Computed values

Compound & Space group & Method & Result \\
\hline
NaHSe & P3₁12 & r²SCAN & volume of the conventional unit cell 197.5 Å³; number of atoms in the cell 9 \\
LiHg₂Al₂ & P4/nmm & SevenNet-l3i5 (machine-learned potential) & volume of the unit cell 216.6 Å³; number of formula units Z 2 \\
In₃BP₃As & R3m & HSEsol & conventional cell volume (hexagonal axes, 24 atoms) 533.3 Å³ \\
BaTeI & Immm & PET-MAD-S 1.6 (machine-learned potential) & cell volume 534.5 Å³; number of atoms in the cell 12 \\
ZnMg₂S₃ & P3m1 & HSE06 & volume of the unit cell (6 atoms) 130.2 Å³ \\
MgTi₂CuZn₂CdSi₂ & Amm2 & PBEsol & cell volume 276.4 Å³; number of formula units Z 2 \\
Ni3Fe & I4/mmm & PET-OMat-S (machine-learned potential) & unit cell volume 87.85 Å³; number of formula units Z 2; volume per atom 10.98 Å³ \\
La₂CuFeO₆ & Pmn2₁ & r²SCAN+U & unit cell volume (40 atoms) 474.4 Å³ \\
YSc₂GaN₄ & R3̄m & MACE-MPA-0 (machine-learned potential) & unit cell volume (hexagonal axes) 283.8 Å³; number of formula units Z 3; volume per atom 11.82 Å³ \\
ordered SrZr₀.₅Ti₀.₅O₃ & Fm3̄m & PBE & volume of the unit cell (40 atoms) 531.9 Å³ \\
YNi3Ag2 & P6/mmm & BEEF-vdW & cell volume (6 atoms) 99.87 Å³ \\
ordered CdSe₀.₅Te₀.₅ & P4̄m2 & Stillinger-Weber (force field) & cell volume V 122.9 Å³; number of atoms in the cell 4 \\